DFT results

[DFT (r2SCAN)] CsSbO2 (space group #28): electronic permittivity by r2SCAN = 3.56
[DFT (r2SCAN)] PdPt3S4 (space group #84): electronic permittivity by r2SCAN = 16.11